LiK₂AgO₂ (I4/mmm, No. 139); r2SCAN+D3(BJ); calculated band gap Eg: 2.15 eV
InNbO₄ (C2/m, No. 12), Vac_Nb center; HSE06 hybrid DFT; transition level ε(0/-1) measured from the VBM: 2.07 eV; transition level ε(0/-1) measured down from the CBM: 2.98 eV; transition level ε(-1/-2) measured from the VBM: 2.75 eV; transition level ε(-1/-2) measured down from the CBM: 2.31 eV